Simulation summary

HSE06+D3 predicts that HgIn4As4Se (space group R3m) has a unit cell volume (hexagonal axes) of 825.0 Å³, a number of atoms in the cell of 30 and a volume per atom of 27.50 Å³. r²SCAN predicts that TlNb(AsO4)2 (space group P-3m1, #164) has a volume of the conventional unit cell of 203.9 Å³, a number of formula units Z of 1 and a volume per atom of 16.99 Å³. SevenNet-l3i5 (machine-learned potential) predicts that VSn3S6Se2 (space group C2, #5) has a unit cell volume of 583.5 Å³ and a number of atoms in the cell of 24. BEEF-vdW predicts that Au2Ag (space group Immm, #71) has a unit cell volume (Z = 2) of 111.6 Å³. PET-MAD-S 1.6+D3(BJ) (machine-learned potential) predicts that CdZnS2 (space group P3m1, #156) has a unit cell volume (4 atoms) of 88.06 Å³. r2SCAN+rVV10 predicts that AgBiSnS3 (space group P2_1/m, #11) has a conventional cell volume of 291.4 Å³ and a number of formula units Z of 2. r2SCAN+rVV10 gives Ge2Te3 (space group R3) a volume of the unit cell (hexagonal axes, Z = 12) of 2887 Å³ and a volume per atom of 48.12 Å³. GGA-PBEsol predicts that α-Ti (space group P6_3/mmc, #194) has a volume of the unit cell (2 atoms) of 33.36 Å³ and a volume per atom of 16.68 Å³. HSE gives MnAl2TiO6 (space group R3) (remark: not the ground state) a conventional cell volume (hexagonal axes) of 284.3 Å³, a number of atoms in the cell of 30 and a volume per atom of 9.478 Å³. HSE predicts that Al5As4P (space group I-4, #82) has a volume of the conventional unit cell of 447.0 Å³ and a number of atoms in the cell of 20. GGA-PBEsol predicts that MgZnSe2 (space group P3m1, #156) has a volume of the conventional unit cell (12 atoms) of 297.8 Å³. r2SCAN+U predicts that MnFeGaO4 (space group Imma) has a volume of the conventional unit cell (28 atoms) of 302.4 Å³.